{"formula": "Pm-3m LaAlO3(110) on Fm-3m ZrN(100)", "xc": "r2SCAN+rVV10", "remark": "carriers leaked into the film; an idealized interface; this method failed its lab check", "relaxed-ion inverse interface capacitance [m²/F]": -0.1, "relaxed-ion equivalent oxide thickness change ΔEOT [Å]": 0.0}
{"formula": "RbLa2O2", "sg": "#139", "xc": "r2SCAN+rVV10", "ΔH_f [eV/atom]": -2.39}
{"formula": "Mn4AuGaC2", "sg": "#187", "xc": "r²SCAN", "reflectivity (450 nm) [%]": 49, "reflectivity (550 nm) [%]": 55, "reflectivity (633 nm) [%]": 56, "reflectivity (650 nm) [%]": 56}
{"formula": "Zn3Mn4GeN8", "sg": "#160", "xc": "r²SCAN", "compression modulus [GPa]": 162}